1. wurtzite InP in P6₃mc: GGA-PBE cell volume V (Z = 2) 105.7 Å³, volume per atom 26.42 Å³
2. BaGa₂Si₂ in Pnma: r²SCAN cell volume V (Z = 4) 456.4 Å³
3. C15 YIr₂ in Fd3̄m: revTPSS cell volume V 422.2 Å³, number of formula units Z 8
4. CdZnTe₂ in P4̄m2: PET-MAD-S 1.6+D3(BJ) (machine-learned potential) cell volume V 124.4 Å³, number of formula units Z 1
5. LaInSi in P6₃/mmc: HSE cell volume V 150.6 Å³, number of atoms in the cell 6
6. ScLuO₃ in R3c: GGA-PBE cell volume V (hexagonal axes, Z = 6) 386.8 Å³, volume per atom 12.89 Å³
7. AlOI in Pca2₁: r2SCAN+rVV10 cell volume V 270.7 Å³, number of formula units Z 4, volume per atom 22.56 Å³
8. Ca2FeOsO6 in Cm: r2SCAN+U cell volume V (Z = 8) 914.4 Å³, volume per atom 11.43 Å³
9. hcp Au: EAM (force field) cell volume V (2 atoms) 33.93 Å³
10. Si₃CO₈ in C2: HSE cell volume V (24 atoms) 338.1 Å³
11. CoPdPt₂N in P4/mmm: HSE12s (remark: doubtful: it relaxed to a cell whose proportions differ from the given one's by over 8%) cell volume V 67.57 Å³, number of atoms in the cell 5
12. IrPd₂Au₃ in C2/m: PET-OMAD-S (machine-learned potential) cell volume V 186.9 Å³, number of atoms in the cell 12